DFT results

| compound | symmetry | functional | result |
|---|---|---|---|
| Ti4AlN3 MAX phase | - | PET-MAD-S 1.6 (machine-learned potential) | volume of the unit cell (Z = 2) 180.7 Å³ |
| orthorhombic Zr3AuC | #63 | DFT-PBEsol | volume of the unit cell (Z = 4) 352.4 Å³ |
| tetragonal CdSc2Zr | #123 | DFT (r2SCAN) | volume of the unit cell 91.73 Å³; number of formula units Z 1 |
| tetragonal cesium hexachlorotungstate(IV) | #139 | r2SCAN+rVV10 | volume of the unit cell 529.2 Å³; number of formula units Z 2 |
| monoclinic TaNi4IrCuTe2 | #12 | DFT (r2SCAN) | volume of the unit cell (Z = 4) 565.6 Å³ |
| monoclinic Se2Br | #12 | r2SCAN+D3(BJ) | volume of the unit cell 335.7 Å³; number of formula units Z 4 |
| tetragonal B3AlP4 | #115 | DFT-PBEsol | volume of the unit cell (Z = 1) 108.0 Å³ |
| orthorhombic silicon(IV) oxide | #63 | DFT-PBEsol | volume of the unit cell (Z = 16) 904.1 Å³ |
| trigonal HfSnGeO6 | #149 | DFT (r2SCAN) | volume of the unit cell 100.7 Å³; number of formula units Z 1 |
| KMnCl3 | Pm-3m | DFT-PBEsol | volume of the unit cell 119.2 Å³; number of formula units Z 1 |
| Pd5Ge2Si3 | C2/m | PET-OMAD-S (machine-learned potential) | volume of the unit cell (20 atoms) 307.7 Å³ |
| Ca2Pd3Sb | R-3m | DFT (r2SCAN) | volume of the unit cell (hexagonal axes, Z = 3) 364.0 Å³ |
| rock-salt potassium bromide | #225 | revTPSS | volume of the unit cell (Z = 4) 298.2 Å³ |
| tetragonal TaAl2W3 | #123 | DFT (LDA) | volume of the unit cell 91.89 Å³; number of formula units Z 1; volume per atom 15.31 Å³ |
| triclinic gallium orthotantalate | #1 | DFT (LDA) | volume of the unit cell 249.9 Å³; number of formula units Z 3; volume per atom 13.88 Å³ |
| orthorhombic NiCu2Si | #69 | PET-OMat-S (machine-learned potential) | volume of the unit cell (Z = 4) 183.5 Å³ |